Calculated properties

| Crystal | Space group | Case | Method | Work function φ [eV] |
|---|---|---|---|---|
| Au2Be | I4/mmm | (001) surface, ending in Au over Be | r²SCAN | 5.0 |
| Hf2Pt3 intermetallic | I4/mmm | (1 1 0) surface, Hf2Pt3 termination above Hf2Pt3 | r²SCAN | 4.3 |
| (1 1 0) ordered MoGe0.5Si1.5 surface | P4mm | 4.6 Å thick | GGA-PBEsol | 4.3 |
| BaRh2In intermetallic | R-3m | (10-10) surface, 5.3 Å thick | HSE | 2.6 |